| formula | space group | method | m<sub>h</sub> (∥ ab) [mₑ] | hole mass parallel to the c-axis [mₑ] |
|---|---|---|---|---|
| NiTiWO6 | P-31c | r2SCAN+U | 5.9 | 1.9 |
| Cs<sub>2</sub>PdH<sub>4</sub> | No. 136 | r2SCAN+rVV10 | 16 | 7.1 |